Calculated properties

TaSn4S5Se5 (space group Cm) was studied in rVV10, where its unit cell volume equals 756.4 Å³ and its number of formula units Z equals 2.
Lu2CN2O2 (space group P-3m1) was studied in DFT (PBEsol), where its volume of the conventional unit cell equals 90.93 Å³ and its number of formula units Z equals 1.
Within SCAN+rVV10, BiF4Fr2H2Rb (space group I4/mmm) is found to have a unit-cell volume (20 atoms) of 461.8 Å³.
Within r2SCAN+rVV10, As2Ca4S (space group Fd-3m) is found to have a conventional cell volume (56 atoms) of 1743 Å³.
Within DFT (PBEsol), magnesium lead selenide (MgPbSe2) (space group R-3m) is found to have a unit cell volume (hexagonal axes, 12 atoms) of 291.7 Å³ and a volume per atom of 24.30 Å³.
Within DFT (r2SCAN), ScTi2Nb5S12 (space group P321) is found to have a unit-cell volume (Z = 1) of 368.2 Å³.
ordered Zr0.5Ti0.5O2 (space group I-4m2) was studied in PBEsol+U, where its volume of the conventional unit cell (12 atoms) equals 155.7 Å³ and its volume per atom equals 12.97 Å³.
Rb2Sn2O5 (space group P4/mmm) was studied in DFT (PBEsol), where its unit cell volume equals 145.7 Å³ and its number of atoms in the cell equals 9.
Within DFT-LDA, PdSi (palladium monosilicide) (space group P4/nmm) is found to have a unit cell volume (4 atoms) of 54.80 Å³.
thallium manganese iron selenide (Tl3MnFeSe4) (space group P1) was studied in DFT (r2SCAN), where its unit-cell volume equals 267.8 Å³ and its number of formula units Z equals 1.
InS (indium(II) sulfide) (space group P6_3/mmc) was studied in optB86b-vdW, where its volume of the unit cell equals 213.0 Å³, its number of formula units Z equals 4 and its volume per atom equals 26.63 Å³.
cubic perovskite cesium calcium tribromide (space group Pm-3m) was studied in DFT (PBEsol), where its unit-cell volume equals 179.2 Å³, its number of atoms in the cell equals 5 and its volume per atom equals 35.85 Å³.
intermetallic MoIr7 (space group Fm-3m) was studied in DFT (PBEsol), where its unit-cell volume (Z = 4) equals 452.5 Å³.
ordered Sr0.5Ca0.5Se3 (space group P-4) was studied in AM05, where its cell volume V (8 atoms) equals 195.3 Å³.
Within DFT (PBEsol), Sr2Ge5N8 (space group Cc) is found to have a cell volume (Z = 4) of 858.6 Å³.
Within PET-OMat-S (machine-learned potential), Ti3TaNi2Al6 (space group P2/m) is found to have a volume of the conventional unit cell of 179.7 Å³ and a number of atoms in the cell of 12.